Computed values

optB86b-vdW run on tetragonal MnCoSe2 (#115) (remark: doubtful; other calculations of this phase find no net moment) finished: total spin moment = 1.10 μB per formula unit